Calculated properties

With HSE06, we obtain for the Ti 2p3/2 core level of cubic barium titanate a binding energy relative to the valence band maximum of 455.55 eV.
Calculations on GeWO4 [C2/m] with r2SCAN+rVV10 yield a total magnetic moment per atom of 0.00 Bohr magnetons per atom.
Calculations on Pt2Ag3Au3 [Immm] with r2SCAN yield an unscreened intraband plasma energy of 6.42 eV, a smallest eigenvalue of the unscreened plasma frequency tensor of 6.16 eV, a position of the lowest plasmon resonance of 22.21 eV, a LSPR quality factor −ε′/ε″ (λ = 633 nm) of 0.86, a solar absorptivity of the opaque material of 30 % and a luminous transmittance of a 10 nm thick film of 31 %.
With r2SCAN+rVV10, we obtain for amorphous Si21.1Al8.9Zr3.7B3.3O52.9N10.1 (remark: a learned potential made the glass) a harmonic lattice specific heat CV at 100 K of 0.234 kJ/(kg K), a harmonic lattice specific heat CV at 150 K of 0.378 kJ/(kg K), a harmonic lattice specific heat CV at 200 K of 0.501 kJ/(kg K), a harmonic lattice specific heat CV at 250 K of 0.604 kJ/(kg K), a harmonic lattice specific heat CV at 300 K of 0.690 kJ/(kg K) and a harmonic lattice specific heat CV at 400 K of 0.817 kJ/(kg K).
Calculations on Ag4BaAs2 [R-3m] with RPA@r2SCAN yield an E_form of -0.38 eV/atom.
With r2SCAN, we obtain for a (110) slab of orthorhombic silver aluminate (remark: may be polar) a surface energy σ of 1.17 J/m².
With r2SCAN, we obtain for Bi7NbSi8O28 [P1] a bulk modulus of 91 GPa.
With LDA, we obtain for a (100) slab of La4Sn2O [I4/mmm] (thickness t = 4.8 Å) (remark: doubtful: it includes the strain energy of another functional's geometry) a surface energy σ of 0.92 J/m².
With r2SCAN, we obtain for PdSi3P4 [I-42m] (remark: signs depend on the cell's orientation) an ionic contribution to the Pockels coefficient r41 of 0.19 pm/V and an ionic contribution to the Pockels coefficient r63 of -0.42 pm/V.
With r2SCAN with HSE06 band edges, we obtain for Zr_Ca in Ca2Zr3O8 [C2/m] (remark: further charges may be stable) a no-phonon line energy for hole trapping by the defect in charge state +1 of 4.55 eV, a relaxation energy for hole capture in charge state +1 of 0.86 eV, a mean phonon energy ħω for hole capture at q = +1 of 67 meV, a lower bound on the Huang–Rhys factor S for hole capture in charge state +1 of 12.8, a classical energy barrier for hole capture by multiphonon emission at charge +1 of 3.94 eV and a vertical emission energy for radiative hole capture by the +1 state of 3.69 eV.
Calculations on SrCu2Au3 [P6/mmm] with r2SCAN yield a principal EFG component Vzz at the Sr site of 4.30 ×10²¹ V/m², an EFG asymmetry parameter η at the Sr site of 0.00, an absolute value of eQV_zz/h at the strontium nucleus of 31.7 MHz, a frequency of the uppermost Sr NQR line of 5.28 MHz, a principal EFG component Vzz at the Cu site of -3.64 ×10²¹ V/m² and an EFG asymmetry parameter η at the Cu site of 0.00.
Calculations on the (110) surface of Ti3Cd3O [Fd-3m] with PBEsol yield a surface energy σ of 1.15 J/m².
Calculations on BaGa2Se2S2 [Cccm] with r2SCAN+rVV10 yield a bulk modulus of 34 GPa.
Calculations on In2CrPuO8 [Cmmm] with r2SCAN+U yield a spin splitting between the valence band edges of 0.92 eV and an energy of the other spin channel's band edge above the conduction band minimum of 1.25 eV.
With r2SCAN+rVV10, we obtain for silicon carbide [P-6m2] a unit cell dimension a of 3.079 Å, a cell length c of 6.827 Å, a crystallographic density Dx of 2.376 g cm⁻³, an average nearest-neighbor distance of 1.778 Å, a minimum distance from C to its nearest neighbors of 1.778 Å and a maximum first-shell bond length around carbon of 1.778 Å. In experiments on SiC (2H wurtzite, P63mc), the density is 3.2 g/cm³ (single crystal, X-ray density, X-ray diffraction).
Calculations on Ba2Ti4O9F2 [C2/m] with r2SCAN yield a hull distance of 2 meV per atom, a crystal binding energy relative to isolated atoms of 6.47 eV/atom and a crystallographic density Dx of 4.97 g cm⁻³.
Calculations on Se_As in Ba3Si2As4 [C2/c] (8f lattice site located at 0.24, 0.43, 0.25) with HSE06 yield a (+1/0) thermodynamic transition level above the valence band edge of 1.31 eV and a (+1/0) thermodynamic transition level below the conduction band edge of 0.02 eV.
Calculations on CaHf2O2N2 [R-3m] with rev-vdW-DF2 yield a calculated band-gap energy of 1.90 eV.
With r2SCAN+rVV10, we obtain for Sr2ZnZrSe5 [Cmc21] a 3d orbital population per Zn atom (occupied states) of 10, an occupied Zn 3d band centre relative to the VBM of -6.44 eV, a 4d orbital population per Zr atom (occupied states) of 2.6, a 4p orbital population per Se atom (occupied states) of 5.0 and an occupied Se 4p band centre relative to the VBM of -2.16 eV.
Calculations on Mg_In in In3AlO6 [R-3] (growth conditions giving the lowest defect formation energy) with r2SCAN with HSE06 band edges yield a defect formation energy with EF halfway between the VBM and CBM of 1.32 eV.
Calculations on Cl_O in B-niobium pentoxide (8f lattice site located at 0.11, 0.45, 0.97) with HSE06 (remark: further charges may be stable) yield a no-phonon line energy for hole trapping by the defect in charge state 0 of 3.50 eV, a relaxation energy for hole capture in charge state 0 of 0.70 eV, a mean phonon energy ħω for hole capture at q = 0 of 86 meV, a lower bound on the Huang–Rhys factor S for hole capture in charge state 0 of 8.2, a classical energy barrier for hole capture by multiphonon emission at charge 0 of 2.77 eV and a vertical emission energy for radiative hole capture by the 0 state of 2.80 eV.
Calculations on P6/mmm TaB2(10-11) on F-43m GaP(110) with r2SCAN+rVV10 with HSE06 band edges (remark: this method failed a lab check: a barrier's change between two metals on one substrate) yield a Schottky barrier to the conduction band of 1.01 eV and a Schottky barrier to the valence band of 1.21 eV.
With r2SCAN+rVV10 with HSE06 band edges, we obtain for a hexagonal Ta2AlC(0001) contact to cubic InSb(111)A (remark: this method failed a lab check: a barrier's change between two metals on one substrate) a Schottky barrier to the conduction band of -0.0505 eV and a Schottky barrier to the valence band of 0.139 eV.
Calculations on CuNiF6 [R-3] with r2SCAN+U yield a 3d orbital population per Cu atom (occupied states) of 8.7, an occupied Cu 3d band centre relative to the VBM of -3.01 eV, a 3d orbital population per Ni atom (occupied states) of 7.6, an occupied Ni 3d band centre relative to the VBM of -4.22 eV, a 2p orbital population per F atom (occupied states) of 5.6 and an occupied F 2p band centre relative to the VBM of -1.93 eV.
With r2SCAN, we obtain for X2-Y2SiO5 [C2/c] (at 300 K) a median mean free path of heat-carrying phonons of 27 nm, a median vg of heat-carrying phonons of 3.1 km/s and a thermal-conductivity-weighted median phonon lifetime of 7.6 ps.
With r2SCAN+U+rVV10, we obtain for LiMn5Cl12 [C2/m] a shortest Mn–Cl bond length of 2.42 Å and a shortest Li–Cl bond length of 2.54 Å.
With r2SCAN+rVV10, we obtain for FeGeOTe [Pbcm] a magnitude of the Fe spin magnetic moment with spin-orbit coupling of 3.23 Bohr magnetons.
With HSE06, we obtain for Cd2HgZn3S6 [P3m1] a calculated smallest direct gap of 1.903 eV and a directionally averaged hole effective mass (harmonic mean) of 0.524 m0.
Calculations on TiNiZn2 [I4/mmm] with r2SCAN yield a free-carrier plasma frequency of 3.63 eV, a root mean square (RMS) electron velocity on the Fermi surface of 3.82 ×10⁵ m/s, an electrical resistivity times electron MFP of 15.2 ×10⁻¹⁶ Ω m², a minimum plasma frequency of 3.17 eV, a maximum plasma energy ħω_p of 3.83 eV and a product of bulk resistivity and mean free path (ρ0λ) along the optimal axis of 13.5 ×10⁻¹⁶ Ω m².
With r2SCAN, we obtain for ScAuCo4 [F-43m] an E_form of -0.21 eV/atom.
Calculations on CsSrPuBr6 [P-31c] with r2SCAN+rVV10 yield an energy separation to the next valence band of the same spin of 0.00 eV and a splitting between the highest spin-up and highest spin-down valence states of 1.88 eV.
With r2SCAN, we obtain for aluminum antimonate [I41md] (remark: signs depend on the cell's orientation) an electronic EO coefficient r13^el of 0.00 pm/V, an electronic EO coefficient r51^el of 0.00 pm/V and an electronic EO coefficient r33^el of -0.21 pm/V.